According to r2SCAN, Zr2SnSb2 (space group P4/mbm) has an interband ε2 (3 eV) of 19 and an interband ε2 (5 eV) of 11.
According to r2SCAN, Au2Al (space group Cmc21) has an interband ε2 (3 eV) of 10 and an interband ε2 (5 eV) of 4.5.
According to r2SCAN+U, YbU(BO3)2 (space group R-3) has an interband ε2 (0.5 eV) of 0.11, an interband ε2 (0.75 eV) of 0.19, an interband ε2 (1 eV) of 0.10, an interband ε2 (1.25 eV) of 0.03, an interband ε2 (1.5 eV) of 0.00 and an interband ε2 (2 eV) of 0.04.
According to r2SCAN, Sr2Al3Si4 (space group Cmce) has an interband ε2 (0.5 eV) of 60, an interband ε2 (0.75 eV) of 37, an interband ε2 (1 eV) of 26, an interband ε2 (1.25 eV) of 27, an interband ε2 (1.5 eV) of 29 and an interband ε2 (2 eV) of 31.
According to r2SCAN, Y2IrPtC (space group P4/mmm) has an interband ε2 (3 eV) of 10 and an interband ε2 (5 eV) of 6.8.
At the r2SCAN level, MgCo3B2 (space group P6/mmm) shows an interband ε2 (3 eV) of 8.8 and an interband ε2 (5 eV) of 7.8.
According to r2SCAN, La4Ni2Ru (space group I-42d) has an interband ε2 (0.5 eV) of 82, an interband ε2 (0.75 eV) of 63, an interband ε2 (1 eV) of 39, an interband ε2 (1.25 eV) of 30, an interband ε2 (1.5 eV) of 36 and an interband ε2 (2 eV) of 30.
At the r2SCAN level, Ru2Rh (space group C2/m) shows an interband ε2 (0.5 eV) of 122, an interband ε2 (0.75 eV) of 91, an interband ε2 (1 eV) of 67, an interband ε2 (1.25 eV) of 55, an interband ε2 (1.5 eV) of 53 and an interband ε2 (2 eV) of 52.
According to r2SCAN, TiNb2B4 (space group Immm) has an interband ε2 (0.5 eV) of 51, an interband ε2 (0.75 eV) of 44, an interband ε2 (1 eV) of 39, an interband ε2 (1.25 eV) of 30, an interband ε2 (1.5 eV) of 26 and an interband ε2 (2 eV) of 22.
At the r2SCAN level, ZrTiAuIn (space group P4mm) shows an interband ε2 (0.5 eV) of 54, an interband ε2 (0.75 eV) of 39, an interband ε2 (1 eV) of 34, an interband ε2 (1.25 eV) of 25, an interband ε2 (1.5 eV) of 18 and an interband ε2 (2 eV) of 15.
According to r2SCAN, CaLa2Ga6 (space group P6/mmm) has an interband ε2 (0.5 eV) of 32, an interband ε2 (0.75 eV) of 27, an interband ε2 (1 eV) of 24, an interband ε2 (1.25 eV) of 15, an interband ε2 (1.5 eV) of 22 and an interband ε2 (2 eV) of 13.
At the r2SCAN+rVV10 level, BiGeTe3 (space group C2/m) shows an interband ε2 (3 eV) of 20 and an interband ε2 (5 eV) of 3.7.